DFT results

We ran r2SCAN on Sr$_{10}$MgRu$_4$O$_{20}$ (No. 87) and found that its specific heat at constant volume at 298 K is 0.441 J/g·K.